With SG4, we obtain for tetragonal SnGe2Si5 (space group #111) a unit-cell volume of 176.4 Å³, a number of formula units Z of 1 and a volume per atom of 22.05 Å³.
With r²SCAN+D3(BJ), we obtain for KNaCu2Te2 (space group C2/m) a cell volume V (12 atoms) of 302.5 Å³.
With HSE, we obtain for orthorhombic SnSi4C2Ge3 (space group #44) a unit-cell volume of 344.8 Å³ and a number of formula units Z of 2.
Calculations on cubic In4AsP3 (space group #221) with PET-OMat-S (machine-learned potential) yield a unit cell volume of 174.5 Å³ and a number of atoms in the cell of 8.
Calculations on monoclinic Si4GeC3 (space group #8) with PET-MAD-S 1.6 (machine-learned potential) yield a unit-cell volume (16 atoms) of 200.3 Å³ and a volume per atom of 12.52 Å³.
Calculations on Cd3Hg3Se5Te (space group C2/m) with r²SCAN yield a unit cell volume of 584.2 Å³ and a number of atoms in the cell of 24.
Calculations on trigonal Hf2Ti4CN5 (space group #156) with r²SCAN yield a cell volume of 124.1 Å³ and a number of atoms in the cell of 12.
With r²SCAN, we obtain for rhombohedral Cd14AuScZr2Ti14O48 (space group #146) a cell volume (hexagonal axes, Z = 3) of 2875 Å³ and a volume per atom of 11.98 Å³.
Calculations on orthorhombic CeBC3 (space group #55) with GGA-PBE yield a unit cell volume of 214.4 Å³ and a number of formula units Z of 4.
With GGA-PBEsol, we obtain for orthorhombic SrCa3Te2S2 (space group #65) a unit cell volume of 449.4 Å³ and a number of formula units Z of 2.
With GGA-PBEsol, we obtain for cubic Sc4CN3 (space group #221) a volume of the conventional unit cell of 91.52 Å³ and a number of atoms in the cell of 8.
Calculations on NaCl-type LuTe with r²SCAN+rVV10 yield a unit-cell volume of 215.0 Å³ and a number of atoms in the cell of 8.
Calculations on CeNi2Sn2 (space group P4/nmm) with r²SCAN yield a unit cell volume (10 atoms) of 198.6 Å³.
With r²SCAN, we obtain for orthorhombic MoNiGe (space group #62) a volume of the unit cell (12 atoms) of 160.9 Å³.
Calculations on AuZn (space group P63/mmc) with GGA-PBEsol yield a unit cell volume (4 atoms) of 72.33 Å³.
With MACE-MPA-0 (machine-learned potential), we obtain for tetragonal MgNb2O6 (space group #113) a unit-cell volume of 218.1 Å³, a number of atoms in the cell of 18 and a volume per atom of 12.12 Å³.